First-principles data

## HfSSe in R3m, +1.2% uniaxial strain along [1-100]
PBE+D3(BJ) results
remark: doubtful: the gap is so narrow that the bands may be crossed or inverted
calculated band gap: 0.07 eV